Calculated properties

compound, space group, system, theory, remark, ΔEf [eV]
monoclinic ordered CdSnAs₁.₅Sb₀.₅, "C2, No. 5", "neutral Sn-on-Sb antisite defect (SnSb), 32-atom cell, from the pure elements", MACE-MPA-0 (machine-learned potential), -, 0.31
antiperovskite La₃AlN, -, "neutral La vacancy (VLa), La-rich", r2SCAN+rVV10, -, 2.09
orthorhombic Rh₄Cu₂B₃, "Amm2, No. 38", "neutral B-on-Rh antisite defect (BRh) (site 3 of 4), 36-atom cell, from the pure elements", r2SCAN meta-GGA, -, 3.78
orthorhombic La₂Ag₄ZnAl₃, "C222, No. 21", "neutral La-on-Al antisite defect (LaAl) (5-fold site), 30-atom cell, from the pure elements", DFT (PBEsol), -, 1.37
orthorhombic NbW₃S₂Se₆, "Imm2, No. 44", "neutral Se-on-S antisite defect (SeS), 24-atom cell, from the pure elements", HSE06+D3(BJ), doubtful: it includes the strain energy of another functional's geometry, 0.42
cubic Nb₆PdGa, "Pm3̄, No. 200", "neutral Pd-on-Ga antisite defect (PdGa), 32-atom cell, from the pure elements", HSE06 hybrid DFT, doubtful: it includes the strain energy of another functional's geometry, -0.39
B2 MnNi, Pm-3m, "neutral Mn vacancy, Mn-rich", r2SCAN meta-GGA, -, 2.07
tetragonal Sr₂Cu₂ZnO₂S₂, "I4/mmm, No. 139", "neutral Sr vacancy (VSr), Sr-rich", r2SCAN meta-GGA, -, 4.92
hexagonal FrCoF₃, "P6₃/mmc, No. 194", "neutral Co vacancy (VCo), 30-atom cell, from the pure elements", r2SCAN meta-GGA, "doubtful: the run may have ended in a false, metastable or unconverged electronic or spin state", 1.41
monoclinic GdSiO, "C2/m, No. 12", "neutral interstitial O (Oᵢ), 24-atom cell, from the pure elements", r2SCAN meta-GGA, -, -4.42
HfCrRuAl, F-43m, "neutral Ru vacancy, 32-atom cell, from the pure elements", DFT-LDA, doubtful: it includes the strain energy of another functional's geometry, 3.52
PbC4O4, I41/amd, "neutral C vacancy (2-fold site), 36-atom cell, from the pure elements", mBEEF, doubtful: it includes the strain energy of another functional's geometry, 1.75
Ca2ScPt4Si3, C222, "neutral Si vacancy (8-fold site), 30-atom cell, from the pure elements", DFT (PBEsol), -, 2.35
cubic Mn₁₁Si₅, "Pm3̄m, No. 221", "neutral Mn vacancy (VMn) (next to 8 Mn), 32-atom cell, Si-rich", DFT (PBEsol), -, 1.97
monoclinic Pd₃Te₄, "C2/m, No. 12", "neutral Pd vacancy (VPd) (7-fold site), 28-atom cell, Pd-rich", r2SCAN meta-GGA, -, 1.02
rhombohedral MnB₂TiO₆, "R3̄, No. 148", "neutral H interstitial defect (Hᵢ), 40-atom cell, from the pure elements", HSE06 hybrid DFT, doubtful: it includes the strain energy of another functional's geometry, 1.01
orthorhombic NbW₆Mo₅, "Immm, No. 71", "neutral H interstitial defect (Hᵢ), 24-atom cell, from the pure elements", PET-OMat-S (machine-learned potential), -, 0.48
tetragonal LaIrGe₃, "I4mm, No. 107", "neutral La vacancy (VLa), La-rich", r2SCAN meta-GGA, -, 4.35
rhombohedral Rb₃LaCl₆, "R3̄, No. 148", "neutral La-on-Rb antisite defect (LaRb) (site 2 of 2), 30-atom cell, from the pure elements", HSE06 hybrid DFT, doubtful: it includes the strain energy of another functional's geometry, 1.64
monoclinic ordered Sc₃AsTe₁.₅Se₀.₅, "C2/m, No. 12", "neutral Se-on-As antisite defect (SeAs), 36-atom cell, from the pure elements", HSE06 hybrid DFT, doubtful: it includes the strain energy of another functional's geometry, -0.05
cubic Pt₇Cu, "Fm3̄m, No. 225", "neutral Cu vacancy (VCu), Cu-rich", r2SCAN meta-GGA, -, 0.94
La2Ni4P3, I-4m2, "neutral La interstitial, 36-atom cell, from the pure elements", MACE-MPA-0 (machine-learned potential), -, 1.40
Ti3VN4, Cmmm, "neutral V vacancy, V-rich", r2SCAN meta-GGA, -, 2.06
orthorhombic ordered Cd₀.₁₂₅Hg₀.₃₇₅Zn₀.₅Te, "Pmm2, No. 25", "neutral Te vacancy (VTe) (next to 1 Cd, 2 Hg and 1 Zn), 32-atom cell, from the pure elements", DFT-LDA, doubtful: it includes the strain energy of another functional's geometry, 2.54